DFT results

monoclinic Pb3Bi2O8 (C2/m, No. 12) by r2SCAN → electron effective mass 0.67 m_e
triclinic C7H11N3O2S (P-1, No. 2) by r2SCAN+rVV10 → electron effective mass 12.00 m_e